Computed values

PET-OMAD-S (machine-learned potential) predicts that HgMg2SeTe2 (I-4m2) has a cell volume of 374.4 Å³, a number of atoms in the cell of 12 and a volume per atom of 31.20 Å³.